Computed values

Formula & Space group & Functional & Result \\
\hline
RuMgLa₂Ca & P4/mmm, no. 123 & r²SCAN & cell volume 161.4 Å³; number of atoms in the cell 5 \\
Al₃Sc₂ & Fdd2, no. 43 & r²SCAN & cell volume 768.0 Å³; number of formula units Z 8 \\